Computed values

With r²SCAN+rVV10, we obtain for AuGeTe (Pmn21) a modulus of rigidity of 14.9 GPa, a Young's modulus of 39.6 GPa, a Poisson's ratio of 0.33, a ρ of 8.60 g/cm3, a bulk modulus −V(∂P/∂V) of 32.1 GPa and a universal anisotropy index (5G_V/GR + KV/KR − 6) of 1.6.
Calculations on Al3Au2RhZr2Hf (Amm2, No. 38) with r2SCAN yield a modulus of rigidity of 72.9 GPa, a Young's modulus of 189 GPa, a Poisson's ratio of 0.29, a ρ of 9.65 g/cm3, a bulk modulus −V(∂P/∂V) of 153 GPa and a universal anisotropy index (5G_V/GR + KV/KR − 6) of 0.41.
With r2SCAN, we obtain for RhNiSc2 (P4/mmm, No. 123) a modulus of rigidity of 55.8 GPa, a Young's modulus of 147 GPa, a Poisson's ratio of 0.31, a ρ of 6.49 g/cm3, a bulk modulus −V(∂P/∂V) of 132 GPa and a universal anisotropy index (5G_V/GR + KV/KR − 6) of 0.03.
With r2SCAN, we obtain for Sr3P6O6N8 (P-3, No. 147) a modulus of rigidity of 57.3 GPa, a Young's modulus of 143 GPa, a Poisson's ratio of 0.25, a ρ of 3.91 g/cm3, a bulk modulus −V(∂P/∂V) of 92.6 GPa and a universal anisotropy index (5G_V/GR + KV/KR − 6) of 1.1.
With r2SCAN, we obtain for Al4Mg3 (R-3m, No. 166) a modulus of rigidity of 18.6 GPa, a Young's modulus of 49.6 GPa, a Poisson's ratio of 0.33, a ρ of 2.23 g/cm3, a bulk modulus −V(∂P/∂V) of 46.8 GPa and a universal anisotropy index (5G_V/GR + KV/KR − 6) of 2.4.
Calculations on YSbTe (I4/mmm) with r²SCAN+rVV10 yield a modulus of rigidity of 39.0 GPa, a Young's modulus of 97.9 GPa, a Poisson's ratio of 0.26, a ρ of 6.67 g/cm3, a bulk modulus −V(∂P/∂V) of 66.4 GPa and a universal anisotropy index (5G_V/GR + KV/KR − 6) of 0.68.
With r²SCAN+U+rVV10, we obtain for NiO2F (P-1, No. 2) a modulus of rigidity of 30.3 GPa, a Young's modulus of 73.7 GPa, a Poisson's ratio of 0.22, a ρ of 3.98 g/cm3, a bulk modulus −V(∂P/∂V) of 26.1 GPa and a universal anisotropy index (5G_V/GR + KV/KR − 6) of 5.7.
With r²SCAN+rVV10, we obtain for AlGaCdS4 (I-4, No. 82) a modulus of rigidity of 24 GPa and a Young's modulus of 60 GPa.
Calculations on Al3Au3Sr (Pmmn, No. 59) with r2SCAN yield a modulus of rigidity of 34.6 GPa, a Young's modulus of 92.5 GPa, a Poisson's ratio of 0.34, a ρ of 9.15 g/cm3, a bulk modulus −V(∂P/∂V) of 92.4 GPa and a universal anisotropy index (5G_V/GR + KV/KR − 6) of 0.88.
Calculations on L12 uranium trialuminide with r2SCAN yield a modulus of rigidity of 68.7 GPa, a Young's modulus of 164 GPa, a Poisson's ratio of 0.19, a ρ of 6.72 g/cm3, a bulk modulus −V(∂P/∂V) of 88.2 GPa and a universal anisotropy index (5G_V/GR + KV/KR − 6) of 0.09. In experiments on it, the density is 6.7 g/cm³ (AuCu3 type, X-ray density).
With r²SCAN+rVV10, we obtain for CsPrZnS3 (Cmcm) a modulus of rigidity of 17.2 GPa and a Young's modulus of 43.3 GPa.
Calculations on V4O7F5 (P1, No. 1) with r²SCAN+U yield a modulus of rigidity of 39.5 GPa, a Young's modulus of 79.8 GPa, a Poisson's ratio of 0.01, a ρ of 3.40 g/cm3, a bulk modulus −V(∂P/∂V) of 21.0 GPa and a universal anisotropy index (5G_V/GR + KV/KR − 6) of 1.5.
Calculations on Sn(OH)Br (C2/m) with r²SCAN+rVV10 yield a modulus of rigidity of 9 GPa and a Young's modulus of 23 GPa.
With r²SCAN+rVV10, we obtain for Ca3GeSe3S (P21, No. 4) a modulus of rigidity of 31 GPa and a Young's modulus of 76 GPa.
With r²SCAN+rVV10, we obtain for BaSiSe3 (C2/m, No. 12) a modulus of rigidity of 14.3 GPa, a Young's modulus of 37.4 GPa, a Poisson's ratio of 0.31, a ρ of 4.72 g/cm3, a bulk modulus −V(∂P/∂V) of 30.7 GPa and a universal anisotropy index (5G_V/GR + KV/KR − 6) of 0.93.
With r²SCAN+U+rVV10, we obtain for Tl3FeCl5 (I422) a modulus of rigidity of 10.1 GPa, a Young's modulus of 26.6 GPa, a Poisson's ratio of 0.31, a ρ of 5.69 g/cm3, a bulk modulus −V(∂P/∂V) of 23.6 GPa and a universal anisotropy index (5G_V/GR + KV/KR − 6) of 0.57.
Calculations on Bi2PbAg2Sr2Ra2Te6 (R-3m, No. 166) with r²SCAN+rVV10 yield a modulus of rigidity of 16 GPa and a Young's modulus of 41 GPa.
With r²SCAN+rVV10, we obtain for tantalum disulfide (R-3m, No. 166) a modulus of rigidity of 28.9 GPa, a Young's modulus of 72.1 GPa, a Poisson's ratio of 0.25, a ρ of 6.88 g/cm3, a bulk modulus −V(∂P/∂V) of 37.5 GPa and a universal anisotropy index (5G_V/GR + KV/KR − 6) of 7.3. When TaS2 (phase not stated) is measured, the density is 6.86 g/cm³.
Calculations on U3PbCs4S12 (Im-3m, No. 229) with r²SCAN+rVV10 yield a modulus of rigidity of 28.9 GPa, a Young's modulus of 73.2 GPa, a Poisson's ratio of 0.27, a ρ of 5.28 g/cm3, a bulk modulus −V(∂P/∂V) of 52.6 GPa and a universal anisotropy index (5G_V/GR + KV/KR − 6) of 1.3.
Calculations on Ni3Nb2Si (R-3m, No. 166) with r2SCAN yield a modulus of rigidity of 123 GPa, a Young's modulus of 312 GPa, a Poisson's ratio of 0.27, a ρ of 8.36 g/cm3, a bulk modulus −V(∂P/∂V) of 224 GPa and a universal anisotropy index (5G_V/GR + KV/KR − 6) of 0.01.
With r²SCAN+rVV10, we obtain for Hg3AsBr3 (Pnma, No. 62) a modulus of rigidity of 9.8 GPa and a Young's modulus of 26 GPa.
With r2SCAN, we obtain for Zn6Pr2Ge3 (P-62m, No. 189) a modulus of rigidity of 57.7 GPa, a Young's modulus of 141 GPa, a Poisson's ratio of 0.22, a ρ of 7.17 g/cm3, a bulk modulus −V(∂P/∂V) of 84.8 GPa and a universal anisotropy index (5G_V/GR + KV/KR − 6) of 0.01.
Calculations on PbSc3B (Pm-3m, No. 221) with r2SCAN yield a modulus of rigidity of 72.2 GPa, a Young's modulus of 168 GPa, a Poisson's ratio of 0.17, a ρ of 5.75 g/cm3, a bulk modulus −V(∂P/∂V) of 84.3 GPa and a universal anisotropy index (5G_V/GR + KV/KR − 6) of 0.09.
Calculations on MgBa2Se3 (Pnma, No. 62) with r²SCAN+rVV10 yield a modulus of rigidity of 23.6 GPa, a Young's modulus of 59.6 GPa, a Poisson's ratio of 0.26, a ρ of 4.85 g/cm3, a bulk modulus −V(∂P/∂V) of 41.3 GPa and a universal anisotropy index (5G_V/GR + KV/KR − 6) of 0.15.
Calculations on AlMgCa6 (I4/mmm, No. 139) with r2SCAN yield a modulus of rigidity of 14.8 GPa, a Young's modulus of 36.5 GPa, a Poisson's ratio of 0.24, a ρ of 1.71 g/cm3, a bulk modulus −V(∂P/∂V) of 23.0 GPa and a universal anisotropy index (5G_V/GR + KV/KR − 6) of 1.6.
Calculations on SnScTh (P63/mmc, No. 194) with r2SCAN yield a modulus of rigidity of 45 GPa and a Young's modulus of 113 GPa.
Calculations on CrTiB4 (P6/mmm, No. 191) with r2SCAN yield a modulus of rigidity of 222 GPa and a Young's modulus of 512 GPa.
With r²SCAN+rVV10, we obtain for yttrium sulfide (C2/m, No. 12) a modulus of rigidity of 35.1 GPa, a Young's modulus of 86.5 GPa, a Poisson's ratio of 0.23, a ρ of 3.56 g/cm3, a bulk modulus −V(∂P/∂V) of 53.3 GPa and a universal anisotropy index (5G_V/GR + KV/KR − 6) of 0.28. In the lab, Y2S3 (monoclinic, P21/m) shows a density of 3.87 g/cm³ (theoretical density).
With r2SCAN, we obtain for stannite CuZn2GaSe4 (I-42m) a modulus of rigidity of 31 GPa and a Young's modulus of 81 GPa.
Calculations on wolframite-type gallium niobate with r2SCAN yield a modulus of rigidity of 82.2 GPa, a Young's modulus of 219 GPa, a Poisson's ratio of 0.33, a ρ of 5.91 g/cm3, a bulk modulus −V(∂P/∂V) of 211 GPa and a universal anisotropy index (5G_V/GR + KV/KR − 6) of 0.38.
With r2SCAN, we obtain for SnNa3 (Fm-3m, No. 225) a modulus of rigidity of 7 GPa and a Young's modulus of 18 GPa.
Calculations on SnZn2S4 (I-4, No. 82) with r2SCAN yield a modulus of rigidity of 26 GPa and a Young's modulus of 65 GPa.